First-principles data

## barium molybdenum oxide (Ba₃Mo₂O₈) (space group C2)
r2SCAN+U results
remark: Some of its fitted couplings may be false, so none of these values can be relied on
T_N: 2.5 K
mean-field estimate of the ordering temperature: 4.2 K
Weiss temperature: -1.9 K
magnon energy bandwidth: 2.8 meV
largest spin-wave velocity: 1.1 km/s
smallest spin wave velocity: 0.51 km/s

## GdLuO3 (space group Pnma)
r²SCAN results
T_N: 3.9 K
mean-field estimate of the ordering temperature: 5.3 K
Weiss temperature: -4.7 K
magnon energy bandwidth: 0.41 meV
largest spin-wave velocity: 0.15 km/s

## HfGeMoO₆ (space group P4₂nm)
r2SCAN+U results
T_N: 31 K
mean-field estimate of the ordering temperature: 43 K
Weiss temperature: -48 K
magnon energy bandwidth: 12 meV
largest spin-wave velocity: 5.0 km/s

## FeCl2·2H2O (space group C2/m)
r2SCAN+U+rVV10 results
T_N: 12 K
mean-field estimate of the ordering temperature: 19 K
Weiss temperature: 1.9 K
magnon energy bandwidth: 4.2 meV
largest spin-wave velocity: 0.84 km/s
smallest spin wave velocity: 0.37 km/s
experiment: Néel temperature 23 K, Curie-Weiss temperature 12 K (along alpha axis (in ac plane, 32° from c))